Computed values

At the r2SCAN+rVV10 level, C<sub>8</sub>H<sub>20</sub>NiO<sub>4</sub>P<sub>2</sub>S<sub>4</sub> (P2<sub>1</sub>/c, No. 14) shows a calculated band gap E<sub>g</sub> of 1.65 eV.
At the HSE06 + spin-orbit coupling level, the In<sub>0.5625</sub>Al<sub>0.4375</sub>As–In<sub>0.25</sub>Ga<sub>0.75</sub>As<sub>0.25</sub>Sb<sub>0.75</sub> heterointerface (substrate: InP(001)) shows a CBO (second layer relative to the first layer) of 0.0708 eV, a VBO (first layer relative to the second layer) of -0.961 eV, a calculated band gap of the first layer of 1.29 eV and a calculated band gap of the second layer of 0.403 eV.
According to DFT-LDA, Sc<sub>2</sub>AlGaN<sub>4</sub> (Pm, No. 6) (1/1 superlattice) has a m<sub>e</sub>* of 0.35 m_e.
At the DFT (r2SCAN) level, a MgHgS<sub>2</sub>(11-20) slab (R3m, No. 160) (outermost layer MgHgS<sub>2</sub>, subsurface MgHgS<sub>2</sub>) shows a mean tensile surface stress (τ<sub>11</sub> + τ<sub>22</sub>)/2 of 0.1 N/m.
At the DFT (PBEsol) level, Cu<sub>2</sub>SiS<sub>3</sub> (Cmc2<sub>1</sub>, No. 36) (ε<sub>biax</sub> = +2.25% in the (010) plane, all other strains zero) shows a total energy per atom referenced to zero strain of 11.27 meV atom⁻¹ and a ⟨σ<sub>∥</sub>⟩ (tension positive) of 4.470 GPa.
According to DFT (r2SCAN), CaNi<sub>12</sub> (I4/mmm, No. 139) has a μ_Ca of -0.07 μ_B.
According to DFT (PBEsol), a Ge<sub>N</sub> center in rock-salt aluminum nitride (substituted fraction x = 1/27) has a substitution energy E<sub>sub</sub> of 11.00 eV.
At the r2SCAN+rVV10 with dielectric-dependent hybrid r2SCAN band edges level, I-42d ZnSiAs2(110) on F-43m GaAs(110) (remark: not checked against measurements) shows a VBO (film relative to the substrate) of -0.13 eV and a CBO (film relative to the substrate) of 0.29 eV.
At the DFT (r2SCAN) level, pyrite-type SiN<sub>2</sub> shows a wavenumber of the most intense Raman band of 1019 1/cm, a percent of the area under the Raman spectrum due to the strongest band of 63, a Raman scattering efficiency of the most intense mode of 160 ×10⁻⁹ per cm per sr, a differential Raman cross section per unit volume summed over all lines of 250 ×10⁻⁹ per cm per sr and an average high-frequency dielectric constant ε<sub>∞</sub> of 5.20.
At the r2SCAN+rVV10 level, monolayer h-BN on Co(10-10) shows an unrelaxed separation energy per unit area of 0.462 J/m2, a vertical distance between the monolayer and the surface of 2.985 Å, a work function Φ of the contact of 4.829 eV and a vacuum level shift on adding the 2D layer of -1.105 eV.
According to DFT (r2SCAN), Ba<sub>4</sub>Mg<sub>3</sub>Au (P4/mmm, No. 123) has a mean atomic volume of 38.9 Å^3/atom.
At the r2SCAN and HSE06 level, MnAl<sub>2</sub>Se<sub>2</sub>S<sub>2</sub> (C2, No. 5) shows a C<sub>44</sub> of 34.1 GPa, a C<sub>55</sub> of 16.2 GPa, a C<sub>66</sub> of 33.8 GPa, a C<sub>15</sub> of -2.5 GPa, a C<sub>25</sub> of -0.3 GPa and a C<sub>35</sub> of 2.1 GPa.
At the DFT (r2SCAN) level, Au<sub>3</sub>Zn<sub>2</sub>Al (Cmmm, No. 65) (P = 5 GPa) shows a calculated band gap E<sub>g</sub> of 0.00 eV.
According to HSE06+BSE, double perovskite strontium aluminum niobate has a lowest direct exciton binding energy of 0.744 eV and a BSE refractive index at 589 nm of 2.196.
At the r2SCAN+rVV10 level, a La<sub>2</sub>InBi<sub>5</sub>(010) slab (Cmmm, No. 65) (outermost layer InBi<sub>2</sub> (out of InBi<sub>3</sub>), subsurface La) shows a work function Φ of 4.32 eV.
At the rVV10 level, gadolinium calcium oxyborate (Cm, No. 8) shows a polycrystalline shear modulus G of 42.0 GPa, an isotropic Young's modulus of 111 GPa, a polycrystalline Poisson's ratio ν of 0.322, a stiffness matrix element C11 of 167 GPa, a stiffness matrix element C12 of 67.5 GPa and a stiffness matrix element C13 of 82.8 GPa.